| compound | theory | remark | result |
|---|---|---|---|
| NiAl(110)/BaZnO2(01-12) junction | r²SCAN+rVV10 | this method failed a lab check: work of separation | work of separation 1.49 J/m² |
| Pa-3 CuS2(100) on P63/mmc Ru(10-10) | r²SCAN+rVV10 | - | work of separation 3.51 J/m²; minimum interfacial distance 2.25 Å; contact potential 0.563 eV |
| CaMoO4(001)/Ba2ZrS4(001) junction | r²SCAN+rVV10 | - | work of separation 0.755 J/m²; minimum interfacial distance 2.85 Å; interface dipole (ID) 0.624 eV |
| Ar(100)/SrCO3(101) junction | r²SCAN+rVV10 | - | work of separation 0.126 J/m²; minimum interfacial distance 3.37 Å; interface dipole (ID) -0.143 eV |